DFT results

[r²SCAN+rVV10] Fr2H2Po (C2/c): splitting of the top two valence bands = 0.00 eV